B35 FeGe, +3% (10-10) biaxial strain / GGA-PBEsol / density of states within about 0.2 eV of the Fermi energy 0.800 states/eV per atom / spin polarization near the Fermi level -53.43 % / maximum atom-resolved spin moment 1.641 μB / E_strained − E_unstrained 20.84 meV/atom / average in-plane stress (tensile positive) 7.797 GPa [measured: unstrained FeGe (hexagonal, P6/mmm): ordered moment 1.67 μB (for Fe, 4.2 K)]